We ran HSE06+D3(BJ) on BaSe2O6 (R3) and found that its cell volume (hexagonal axes, 27 atoms) is 634.2 Å³.
When TiCu<sub>2</sub>Ga<sub>5</sub> (I4/mmm, tetragonal) is calculated with DFT-r2SCAN, the cell volume (Z = 2) is 229.6 Å³ and the volume per atom is 14.35 Å³.
When BiAsSe (C2/m) is calculated with DFT (LDA), the cell volume is 315.0 Å³ and the number of atoms in the cell is 12.
We ran DFT-r2SCAN on Ga<sub>4</sub>AlAs<sub>5</sub> (Cm, monoclinic) and found that its cell volume is 455.5 Å³ and its number of formula units Z is 2.
When monoclinic Mg4TeSeS2 (Cm, No. 8) is calculated with revPBE, the cell volume is 441.7 Å³ and the number of formula units Z is 2.
We ran r²SCAN+rVV10 on AgZn<sub>2</sub>InSe<sub>4</sub> (P6<sub>3</sub>mc, hexagonal) and found that its cell volume is 359.5 Å³, its number of formula units Z is 2 and its volume per atom is 22.47 Å³.
When YLu3Cu4C4 (Pmm2) is calculated with DFT-r2SCAN, the cell volume is 180.4 Å³ and the number of atoms in the cell is 12.
When PdSn<sub>2</sub> (P4/mbm, tetragonal) is calculated with DFT-r2SCAN, the cell volume is 398.0 Å³ and the number of atoms in the cell is 18.
When Ag<sub>4</sub>Sc (I4/m, tetragonal) is calculated with PET-MAD-S 1.6 (machine-learned potential), the cell volume is 178.6 Å³ and the number of atoms in the cell is 10.
We ran DFT-PBE on TiSiC<sub>2</sub> (P-4m2, tetragonal) and found that its cell volume is 94.38 Å³, its number of atoms in the cell is 8 and its volume per atom is 11.80 Å³.
When LuN (Fm-3m) is calculated with DFT-r2SCAN, the cell volume (Z = 4) is 106.6 Å³.
We ran DFT-HSE06 on Cs (caesium) (Fm-3m, cubic) and found that its cell volume (4 atoms) is 483.8 Å³.